{"formula": "La2NiAg", "sg": "R3m", "xc": "vdW-DF", "density of states N(E) averaged over approximately EF ± 0.2 eV [states/eV per atom]": 0.908, "average Fermi velocity [10⁵ m/s]": 2.752}
{"formula": "Pd4Au4Ag", "case": "slab model of the (100) surface, about 8 Å thick (on the ordered crystal's own axes), with Li for the outermost Au", "xc": "DFT (PBEsol)", "remark": "doubtful", "density of states N(E) averaged over approximately EF ± 0.2 eV [states/eV per atom]": 0.644}
{"formula": "ZrTiCSe", "sg": "P-6m2", "xc": "WC", "density of states N(E) averaged over approximately EF ± 0.2 eV [states/eV per atom]": 0.256}
{"formula": "TiPtCu2", "sg": "P4/mmm", "xc": "DFT (r2SCAN)", "density of states N(E) averaged over approximately EF ± 0.2 eV [states/eV per atom]": 1.243, "average Fermi velocity [10⁵ m/s]": 2.495, "direction-averaged Drude plasma frequency [eV]": 4.723, "basal-plane Drude plasma energy ħω_p [eV]": 4.925, "intraband plasma energy for polarisation parallel to the c axis [eV]": 4.292, "(ρλ)_avg over directions [10⁻¹⁶ Ω m²]": 7.423}
{"formula": "PbNiBiF", "sg": "P4/nmm", "case": "+0.75% uniaxial strain along [001]", "xc": "hybrid DFT (HSE06)", "remark": "doubtful: the k-mesh, or the interpolation on it, may be too coarse", "density of states N(E) averaged over approximately EF ± 0.2 eV [states/eV per atom]": 0.366}
{"formula": "InAlBi2", "sg": "Pmmn", "xc": "DFT (r2SCAN)", "density of states N(E) averaged over approximately EF ± 0.2 eV [states/eV per atom]": 0.415, "modulus of rigidity (Hill average) [GPa]": 21.22, "isotropic Young's modulus in the Voigt–Reuss–Hill (VRH) scheme [GPa]": 55.77, "Poisson's ratio (Hill)": 0.314, "longitudinal sound velocity vl (polycrystalline) [km/s]": 3.062, "aggregate shear-wave velocity VS [km/s]": 1.595}
{"formula": "NiRh2Al3", "sg": "P-3m1", "xc": "DFT (PBEsol)", "density of states N(E) averaged over approximately EF ± 0.2 eV [states/eV per atom]": 0.624, "direction-averaged Drude plasma frequency [eV]": 5.372, "basal-plane Drude plasma energy ħω_p [eV]": 5.410, "intraband plasma energy for polarisation parallel to the c axis [eV]": 5.296, "(ρλ)_avg over directions [10⁻¹⁶ Ω m²]": 9.361, "ab-plane ρ × λ [10⁻¹⁶ Ω m²]": 9.321}
{"formula": "SbInPAs", "sg": "R3m", "case": "at 4 GPa", "xc": "hybrid DFT (HSE06)", "density of states N(E) averaged over approximately EF ± 0.2 eV [states/eV per atom]": 0.142}
{"formula": "CuCo3Al2", "sg": "P4/mmm", "xc": "HISS", "density of states N(E) averaged over approximately EF ± 0.2 eV [states/eV per atom]": 0.208, "degree of spin polarisation around EF [%]": -14.80, "maximum local spin moment [μ_B]": 1.778}
{"formula": "WAu3", "sg": "P63/mmc", "xc": "DFT (r2SCAN)", "density of states N(E) averaged over approximately EF ± 0.2 eV [states/eV per atom]": 0.801}
{"formula": "TiNb3", "sg": "Immm", "xc": "DFT (PBEsol)", "density of states N(E) averaged over approximately EF ± 0.2 eV [states/eV per atom]": 1.530, "average Fermi velocity [10⁵ m/s]": 3.589}
{"formula": "PdSnTe2", "sg": "R-3m", "xc": "hybrid DFT (HSE06)", "density of states N(E) averaged over approximately EF ± 0.2 eV [states/eV per atom]": 0.463, "average Fermi velocity [10⁵ m/s]": 9.590}
{"formula": "Mn5Al3", "sg": "Im-3m", "xc": "LDA (VWN)", "density of states N(E) averaged over approximately EF ± 0.2 eV [states/eV per atom]": 1.458, "degree of spin polarisation around EF [%]": -25.26, "maximum local spin moment [μ_B]": 2.217}
{"formula": "BaPtAl2", "sg": "R-3m", "xc": "MS2", "density of states N(E) averaged over approximately EF ± 0.2 eV [states/eV per atom]": 0.739, "average Fermi velocity [10⁵ m/s]": 4.417}
{"formula": "HfSn2Se6", "sg": "R-3", "case": "+3.6% uniaxial strain along [11-20], other dimensions held", "xc": "rVV10", "density of states N(E) averaged over approximately EF ± 0.2 eV [states/eV per atom]": 0.347, "E_strained − E_unstrained [meV per atom]": 8.525, "uniaxial normal stress (compression negative) [GPa]": 2.684}
{"formula": "V4CrRu3", "sg": "P4/mmm", "xc": "WC", "density of states N(E) averaged over approximately EF ± 0.2 eV [states/eV per atom]": 1.064}